Simulation summary

Q: What does r2SCAN+rVV10 give for Be3N2 (space group P63/mmc)?
A: The net magnetic moment is 0.00 μB per formula unit.

Task: estimate the r2SCAN+rVV10 result for Nb₄P₃N (space group P3̄1m).
Answer: net moment per formula unit 0.00 μB

Q: What does DFT (r2SCAN) give for W₂N₃ (space group Cm)?
A: The net magnetic moment is 0.00 μB per formula unit.

Task: estimate the r2SCAN+rVV10 result for skutterudite Ge₃Ir₂S₃.
Answer: magnetic moment 0.00 μB per formula unit

Task: estimate the r2SCAN+rVV10 result for Sr₄OI₆ (space group P6₃mc).
Answer: total magnetic moment 0.00 μB per formula unit

Q: What does DFT (r2SCAN) give for Heusler GaNbRu₂?
A: The total magnetic moment is 0.00 μB/formula unit.

Task: estimate the DFT (r2SCAN) result for SnLi₆Si₂O₉ (space group Cmc2₁).
Answer: total spin moment 0.00 μB/formula unit

Task: estimate the r2SCAN+U result for MoLaO₃ (space group R3̄c).
Answer: magnetic moment per formula unit 0.00 μB

Q: What does DFT (PBEsol) give for PdCo₂Fe₉ (space group P4/mmm) (remark: another spin order may be lower)?
A: The magnetic moment is 26.82 μB/formula unit.

Task: estimate the DFT (r2SCAN) result for Cr₂WV (space group Cmme).
Answer: net moment per formula unit 0.00 μB

Q: What does optB86b-vdW give for Sn₄Mn₆LuGe₂ (space group P6/mmm) (remark: other calculations of this phase find no net moment)?
A: The net magnetic moment is 12.07 μB/formula unit.

Task: estimate the DFT (r2SCAN) result for Cu₁₅Ti₄O (space group P3̄).
Answer: magnetic moment 0.00 μB per formula unit

Q: What does DFT (r2SCAN) give for SnMg₄B₂ (space group R3̄m)?
A: The total magnetic moment is 0.00 μB per formula unit.

Q: What does DFT (r2SCAN) give for LiP₃S₂ (space group P2₁/m)?
A: The total magnetic moment is 0.00 μB per formula unit.

Q: What does DFT (r2SCAN) give for MgTe2O5 (space group P42/nbc)?
A: The total spin moment is 0.00 μB per formula unit.

Task: estimate the r2SCAN+rVV10 result for Ba₄Sb₃ (space group I4̄3d).
Answer: total spin moment per formula unit 0.00 μB

Q: What does r2SCAN+rVV10 give for Sr2As (space group P21/c)?
A: The total magnetic moment per formula unit is 0.00 μB.

Task: estimate the PBE0 result for KCO₂F (space group Pna2₁).
Answer: net moment 0.00 μB/formula unit

Task: estimate the DFT (PBE) result for Mn₅La₂B₂ (space group R3̄m) (remark: another spin order may be lower).
Answer: total spin moment 10.34 μB per formula unit

Q: What does HSEsol give for Pd₇Fe (space group I4/mmm)?
A: The total magnetic moment is 6.13 μB per formula unit.

Q: What does DFT (LDA) give for NbAlPbSrO₆ (space group F4̄3m)?
A: The net magnetic moment is 0.00 μB per formula unit.

Q: What does DFT (r2SCAN) give for PbPtAc (space group P6₃/mmc) (remark: the magnetic order is undecided)?
A: The net moment per formula unit is 0.55 μB.

Q: What does DFT (r2SCAN) give for Al₁₀Cu₃Se₁₇ (space group C2) (remark: the magnetic order is undecided)?
A: The total magnetic moment is 1.00 μB per formula unit.

Q: What does DFT (PBEsol) give for BiFePb₂O₆ (space group Fm3̄m) (remark: not the ground state; doubtful: the k-mesh, or the interpolation on it, may be too coarse)?
A: The total magnetic moment is 2.89 μB/formula unit.

Task: estimate the DFT (r2SCAN) result for Sn₄ZnPt₅Pd₄Sc₅ (space group P3m1).
Answer: total magnetic moment per formula unit 0.00 μB

Q: What does DFT (r2SCAN) give for PtBaLi (space group Pnma)?
A: The magnetic moment is 0.00 μB per formula unit.

Task: estimate the r2SCAN+U+rVV10 result for Cs2CuBr2Cl2 (space group Cmce).
Answer: magnetic moment per formula unit 1.00 μB

Task: estimate the DFT (r2SCAN) result for NiCo₄Zr₅ (space group P4/mmm).
Answer: total spin moment 0.00 μB/formula unit

Task: estimate the DFT (r2SCAN) result for τ-Co₂₀Ti₃B₆.
Answer: total magnetic moment 23.44 μB per formula unit

Q: What does r2SCAN+rVV10 give for NaSc2InS4 (space group P2/m)?
A: The magnetic moment is 0.00 μB/formula unit.

Task: estimate the revTPSS result for Be₂Co₃Fe₃ (space group P4mm).
Answer: net moment m per formula unit 10.69 μB

Task: estimate the r2SCAN+rVV10 result for Cd₃Cu₂Se₄ (space group P4̄2m).
Answer: magnetic moment 0.00 μB per formula unit